Computed values

With r²SCAN, we obtain for Ag12Au3Ga (P4/mmm) a computed band gap in the presence of spin-orbit coupling of 0.00 eV. With TM, we obtain for Hf2TiS3Se2Te (Cm) (remark: doubtful: it includes the strain energy of another functional's geometry) a formation energy per atom of -1.34 eV/atom.